When K2CuF4 (I4/mmm) is measured, the density is 3.29 g/cm³. With r2SCAN+U, we obtain for potassium tetrafluorocuprate(II) (K<sub>2</sub>CuF<sub>4</sub>) (space group No. 64) an energy above hull of 0.0 meV/atom and a density of 3.34 g/cm³.